First-principles data

Compound & Space group & Method & Shear modulus G [GPa] & Young's modulus E [GPa] \\
\hline
triclinic gallium niobium oxide GaNb₇O₁₂ & P1̄ & DFT (r2SCAN) & 70 & 183 \\
orthorhombic Ho₄NiRh₃ intermetallic & Pmmm & DFT (r2SCAN) & 38 & 103 \\